Calculated properties

When Ti2MgO4 (Cmcm) is calculated with GFN1-xTB (tight binding), the unit cell volume (28 atoms) is 247.0 Å³.